PET-OMat-S (machine-learned potential) predicts that AgIrMoW [Pmm2, No. 25] has a volume of 15.6 Å^3/atom. isotropic Eliashberg theory in r²SCAN predicts that CaGePdSi2 [I4mm, No. 107] has a T_c (iso. Eliashberg, r2SCAN) of 4.1 K. r2SCAN predicts that NbO4Sb [C2/c, No. 15] has a theoretical smallest direct band-gap energy E_g,dir of 2.01 eV. Experimentally, NbO4Sb (Pna21) has a band gap of 3.1 eV (powder). r2SCAN gives lithium pertechnetate [Fd-3m, No. 227] (remark: without LO-TO splitting) a highest Γ-point phonon frequency of 968 1/cm. r2SCAN gives CsNbF6 [R-3] a theoretical smallest direct band-gap energy E_g,dir of 6.24 eV. HSE06 gives Pd3S5Se [P21, No. 4] a theoretical bandgap energy of 1.43 eV. r²SCAN+U predicts that Mn4O5Zn [P3m1, No. 156] has a crystal density of 4.64 g/cc, an energy relative to the most stable decomposition products of 32 meV/atom and a N(E_F) of 0.01 per eV per atom. r²SCAN+rVV10 gives Mg5N3O3Ta [Cm, No. 8] a crystal density of 5.55 g/cc and a crystal binding energy relative to isolated atoms of 5.52 eV/atom.